Formula, Symmetry, Theory, Remark, Total magnetic moment per formula unit [μB]
Ba15O14, "Fmmm, #69", optB86b-vdW, -, 0.00
ZnTe, F-43m, HSE06+D3, -, 0.00
PdK2P2, "Cmcm, #63", r²SCAN, -, 0.00
rubidium lanthanum tungstate, "C2/m, #12", r²SCAN, -, 0.00
Zn2RhNi2, "C2/m, #12", r²SCAN, -, 0.00
WBa2O3F4, "Cc, #9", r2SCAN+rVV10, -, 0.00
MnFeIr2Co2In2, P-4m2, r²SCAN, another spin order may be lower, 9.94
ReAg2Cl6, R-3, GGA-PBE, other calculations of this phase find no net moment, 3.00
Fe3B7O13I boracite, "F-43c, #219", r2SCAN+U, -, 0.00
spinel Y2CdSe4, Fd-3m, r2SCAN+rVV10, -, 0.00
TiGaLiSiO6, "Cm, #8", GGA-PBEsol, -, 0.00
KAuSe, Cmcm, r²SCAN, -, 0.00